formula & symmetry & theory & remark & result \\
\hline
C₅H₁₁Cl₂NO₂PtS & P1, triclinic & r²SCAN+rVV10 shifted to the HSE06 gap & - & direct-transition absorption onset at α = 1 × 10⁴ cm⁻¹ 4.53 eV; computed absorption edge offset above E_g 0.05 eV; coefficient of direct absorption for 589 nm light 0.00 per μm; maximum theoretical PV efficiency for a 0.5-micrometer-thick absorber (direct absorption only) 0.0 % \\
Al₄Co₂Mn & R-3m, rhombohedral & r2SCAN & - & interband contribution to ε_2 at 3 eV 10; interband contribution to ε_2 at 5 eV 12 \\
Ga₇P₃As₄ & R3m, rhombohedral & PBEsol & - & polycrystalline transverse sound velocity 3.117 km/s; elastic Debye temperature θ_D 369.9 K \\
Zn₉Pt₂Sc₃ & Immm, orthorhombic & r2SCAN & - & interband contribution to ε_2 at 0.5 eV 82; interband contribution to ε_2 at 0.75 eV 56; interband contribution to ε_2 at 1 eV 48; interband contribution to ε_2 at 1.25 eV 39; interband contribution to ε_2 at 1.5 eV 25; interband contribution to ε_2 at 2 eV 17 \\
cubic CdSe (110) on a hexagonal MoSe₂ (0001) substrate, fit 2 & - & r²SCAN+rVV10 with HSE06 band edges & - & valence band offset E_v(CdSe) − E_v(MoSe₂) -0.671 eV; conduction band offset E_c(CdSe) − E_c(MoSe₂) -0.682 eV \\
Al₃Ir₂NiZr₃ & P-62m, hexagonal & r2SCAN & - & unscreened Drude plasma energy 3.58 eV; lowest principal unscreened plasma frequency 1.72 eV; lowest plasmon energy 16.78 eV; opaque-surface solar absorptance α_sol 42 %; daylight transmission at 10 nm thickness 17 %; spectral width of the indefinite-permittivity range 0.00 eV \\
C₆H₄ClN₃ & P-1, triclinic & rVV10 & doubtful & directionally averaged hole effective mass (harmonic mean) 4.186 m₀ \\
Ag2TeS & Cmc21 & PBEsol & - & DOS within ~0.2 eV of E_F 0.153 states/eV per atom \\